| Crystal | Space group | Theory | Result |
|---|---|---|---|
| cubic MgRuCuSn | F-43m | r2SCAN | stiffness matrix element C11 146 GPa; stiffness matrix element C12 128 GPa; stiffness matrix element C44 82.4 GPa |
| C5H5N2NaO4 | P-1 | r2SCAN+rVV10 | stiffness matrix element C24 1.2 GPa; stiffness matrix element C25 0.1 GPa; stiffness matrix element C26 7.2 GPa; stiffness matrix element C34 7.9 GPa; stiffness matrix element C35 -0.5 GPa; stiffness matrix element C36 3.2 GPa |
| MgCoGa | Imma | r2SCAN | stiffness matrix element C11 239 GPa; stiffness matrix element C12 31.6 GPa; stiffness matrix element C13 58.1 GPa; stiffness matrix element C22 193 GPa; stiffness matrix element C23 67.1 GPa; stiffness matrix element C33 193 GPa |
| orthorhombic V2CrSi | Ama2 | r2SCAN | stiffness matrix element C11 403 GPa; stiffness matrix element C12 132 GPa; stiffness matrix element C13 131 GPa; stiffness matrix element C22 404 GPa; stiffness matrix element C23 158 GPa; stiffness matrix element C33 406 GPa |
| Y3CoPd | P21/m | r2SCAN | stiffness matrix element C46 -0.7 GPa |
| CaZrNi2As2 | P63/mmc | r2SCAN | stiffness matrix element C11 223 GPa; stiffness matrix element C12 101 GPa; stiffness matrix element C13 63.3 GPa; stiffness matrix element C33 131 GPa; stiffness matrix element C44 47.5 GPa |
| rhombohedral Hf2CN | R-3m | r2SCAN | stiffness matrix element C11 530 GPa; stiffness matrix element C12 126 GPa; stiffness matrix element C13 140 GPa; stiffness matrix element C33 502 GPa; stiffness matrix element C44 205 GPa; stiffness matrix element C14 12.5 GPa |
| Mg14HfSn | Amm2 | r2SCAN | stiffness matrix element C44 17.2 GPa; stiffness matrix element C55 19.7 GPa; stiffness matrix element C66 15.8 GPa |
| CuAuF6 | P21/c | r2SCAN | stiffness matrix element C44 11.7 GPa; stiffness matrix element C55 13.5 GPa; stiffness matrix element C66 57.8 GPa; stiffness matrix element C15 -3.5 GPa; stiffness matrix element C25 -3.7 GPa; stiffness matrix element C35 9.3 GPa |
| rhombohedral Mn2O3 | R-3 | r2SCAN+U | stiffness matrix element C11 308 GPa; stiffness matrix element C12 150 GPa; stiffness matrix element C13 135 GPa; stiffness matrix element C33 292 GPa; stiffness matrix element C44 58.9 GPa; stiffness matrix element C14 21.9 GPa |
| trigonal Ba6Rh2Ag | P-31m | r2SCAN | stiffness matrix element C11 30.4 GPa; stiffness matrix element C12 13.8 GPa; stiffness matrix element C13 10.2 GPa; stiffness matrix element C33 25.5 GPa; stiffness matrix element C44 6.5 GPa; stiffness matrix element C15 -1.8 GPa |
| triclinic Gd3Y13O24 | P1 | r2SCAN | stiffness matrix element C24 0.0 GPa; stiffness matrix element C25 0.0 GPa; stiffness matrix element C26 -9.2 GPa; stiffness matrix element C34 0.0 GPa; stiffness matrix element C35 0.0 GPa; stiffness matrix element C36 9.3 GPa |